First-principles data

* FePt2 [I4/mmm, tetragonal]: PBEsol cell volume V 83.66 Å³, number of formula units Z 2, volume per atom 13.94 Å³
* magnesium hexafluorotitanate (MgTiF6) [Fm-3m, cubic]: r²SCAN cell volume V 452.4 Å³, number of formula units Z 4